First-principles data

compound & symmetry & case & theory & remark & result \\
\hline
monoclinic TaTeSe & P2$_1$/m, monoclinic & - & r2SCAN+rVV10 & - & field gradient Vzz (Ta) -17.9 ×10²¹ V/m²; field gradient's asymmetry (Ta) 0.02; quadrupole coupling size (Ta) 1368 MHz; highest NQR line (Ta) 293 MHz; field gradient Vzz (Te) 9.28 ×10²¹ V/m²; field gradient's asymmetry (Te) 0.95 \\
Ga3AlNAs3 & Pmm2 & neutral Ga-on-Al antisite, 32-atom cell, from the pure elements & r2SCAN meta-GGA & - & formation energy 0.97 eV \\
NaCaHoBr6 & P-31c & - & HSE06 hybrid DFT & 4f levels left out & calculated band gap 5.37 eV \\
trigonal VNb$_2$Sr$_3$O$_9$ & P$\bar{3}$m1, trigonal & - & r2SCAN+U & - & elastic constant (C11) 283 GPa; elastic constant (C12) 92.0 GPa; elastic constant (C13) 103 GPa; elastic constant (C33) 272 GPa; elastic constant (C44) 108 GPa; elastic constant (C14) -16.9 GPa \\
hexagonal Zn$_3$Mn & P6$_3$/mmc, hexagonal & - & r2SCAN meta-GGA & - & elastic constant (C11) 146 GPa; elastic constant (C12) 67.8 GPa; elastic constant (C13) 55.2 GPa; elastic constant (C33) 201 GPa; elastic constant (C44) 45.2 GPa \\
full-Heusler SnMnRh$_2$ & - & - & r2SCAN meta-GGA & - & shear modulus 69.1 GPa; Young's modulus 185 GPa; Poisson ratio 0.34; density 10.3 g/cm³; hydrostatic bulk modulus 187 GPa; universal anisotropy index 1.7 \\
tetragonal GaCuPd$_6$ & P4/mmm, tetragonal & - & r2SCAN meta-GGA & - & absorption of a small sphere in water (400 to 700 nm) 19 μm²/μm³; absorption of a small sphere in water (700 to 1350 nm) 4.3 μm²/μm³ \\
CdSnAsP & Cc & - & HSE06 hybrid DFT & - & calculated band gap 0.67 eV \\
hexagonal Bi$_3$Au$_2$NiNa$_3$ & P$\bar{6}$2m, hexagonal & - & r2SCAN meta-GGA & - & magnetic moment 0.00 μB/atom \\
monoclinic Nd$_2$NI$_3$ & C2/m, monoclinic & - & r2SCAN+rVV10 & 4f levels left out & energy above hull 36 meV/atom; density 5.78 g/cm³; formation energy with spin-orbit coupling -1.681 eV/atom \\
AgSnF6 & P-1 & - & r2SCAN meta-GGA & - & density of states within about 0.4 eV of the Fermi level 0.400 states/eV per atom \\
Co2TaGa & Fm-3m & - & r2SCAN meta-GGA & - & electrons per atom (filled shells, Co 3d) 7.8; band centre from the Fermi level (filled shells, Co 3d) -2.31 eV; electrons per atom (filled shells, Ta 5d) 4.1; band centre from the Fermi level (filled shells, Ta 5d) -3.17 eV; electrons per atom (filled shells, Ga 4s) 1.1; band centre from the Fermi level (filled shells, Ga 4s) -7.97 eV \\
trigonal Mn$_2$AtCl$_3$ & P$\bar{3}$m1, trigonal & - & r2SCAN+U+rVV10 shifted to the HSE06 gap & - & refractive index at long wavelengths 1.96; electronic permittivity 3.82; refractive index at 589 nm 2.01; birefringence at long wavelengths 0.012; birefringence at 589 nm 0.013; Abbe number 25 \\
cubic PrBa$_2$SbO$_6$ & Fm$\bar{3}$m, cubic & - & r2SCAN meta-GGA & - & bulk over shear modulus 2.09; longitudinal sound speed 5.82 km/s; transverse sound speed 3.15 km/s; mean sound speed 3.52 km/s; Debye temperature 414 K; minimum lattice thermal conductivity 1.1 W/(m K) \\
C14H26NiO6 & P-1 & - & r2SCAN+rVV10 & doubtful & electron effective mass 5.63 m_e \\
Ga4 Ni1 Tb1 & Cmcm & - & r2SCAN meta-GGA & - & absorption of a small sphere in water (400 to 700 nm) 12 μm²/μm³; absorption of a small sphere in water (700 to 1350 nm) 4.1 μm²/μm³ \\
monoclinic Lu$_6$Te$_2$S & C2/m, monoclinic & - & DFT (PBEsol) & - & formation energy -0.83 eV/atom \\
tetragonal Ir$_3$Rh$_{12}$Fe & P4/mmm, tetragonal & - & r2SCAN meta-GGA & - & magnetic moment 0.00 μB/atom \\
hexagonal Nb$_3$Se$_4$ & P6$_3$/m, hexagonal & dilute-limit Mo incorporation & r2SCAN meta-GGA & it replaces Nb & heat of solution at saturation 0.09 eV; change of volume -1.7 Å³ per solute atom \\
triclinic SnRb$_2$Te$_3$ & P$\bar{1}$, triclinic & - & HSE06 hybrid DFT & - & calculated band gap 1.78 eV \\
trigonal GaPbNaF$_6$ & P312, trigonal & - & r2SCAN shifted to the HSE06 gap + spin-orbit coupling & - & refractive index at long wavelengths 1.56; electronic permittivity 2.43; refractive index at 589 nm 1.58; birefringence at long wavelengths 0.001; birefringence at 589 nm 0.002; Abbe number 42 \\
hexagonal AuSrSb & P6$_3$/mmc, hexagonal & Sb-121 Mossbauer data & r2SCAN+rVV10 & - & isomer shift against InSb (Sb) 1.40 mm/s; quadrupole coupling (Sb) 9.74 mm/s; field gradient Vzz (Sb) -22.2 ×10²¹ V/m²; field gradient's asymmetry (Sb) 0.00 \\
rhombohedral GaZnAsS & R3m, rhombohedral & - & G0W0 with spin-orbit coupling & - & calculated band gap 2.05 eV \\
NaLi4NBr2 & R-3m & - & MACE-MPA-0 (machine-learned potential) & - & bulk modulus 36 GPa \\
orthorhombic CoSrO$_2$Br & Cmcm, orthorhombic & Te replacing Br, 1 in 6 & r2SCAN meta-GGA & - & density of states within about 0.4 eV of the Fermi level 0.130 states/eV per atom; spin polarisation near the Fermi level -44.25 %; net spin moment of the cell 11 μB; largest spin moment on one atom 1.759 μB \\
tetradymite-type Bi$_2$TeSe$_2$ & - & vacant Se site, in the growth that favours it most & r2SCAN+rVV10 with HSE06 band edges & - & formation energy with Fermi level at valence band top (charge +2) -0.52 eV; formation energy with Fermi level at valence band top (charge +1) 0.40 eV; formation energy with Fermi level at valence band top (charge 0) 1.11 eV \\
monoclinic NiMnO$_4$B & Pc, monoclinic & - & HSE06 hybrid DFT & - & calculated band gap 2.02 eV \\
CaAg(SeO3)2 & C2/c & - & r2SCAN meta-GGA & - & field gradient Vzz (Ag) 4.57 ×10²¹ V/m²; field gradient's asymmetry (Ag) 0.87; field gradient Vzz (Ca) -0.98 ×10²¹ V/m²; field gradient's asymmetry (Ca) 0.39; quadrupole coupling size (Ca) 0.970 MHz; highest NQR line (Ca) 0.205 MHz \\
BaMg2S3 & Immm & - & GW (G0W0@r2SCAN) & - & calculated band gap 3.79 eV \\
YbCd2 & P63/mmc & - & r2SCAN meta-GGA & metallic, and in good metals electrons carry most of the heat & bulk over shear modulus 1.76; longitudinal sound speed 3.17 km/s; transverse sound speed 1.80 km/s; mean sound speed 2.00 km/s; Debye temperature 206 K; minimum lattice thermal conductivity 0.45 W/(m K) \\
triclinic CsTe$_2$Se & P$\bar{1}$, triclinic & - & r2SCAN+rVV10 & - & formation energy -0.57 eV/atom \\
orthorhombic TlVO$_9$S$_2$ & P2$_1$2$_1$2$_1$, orthorhombic & Tl self-interstitial & r2SCAN with HSE06 band edges & further charges may be stable & transition level above valence band (+1/0) 1.88 eV; transition level below conduction band (+1/0) 0.83 eV \\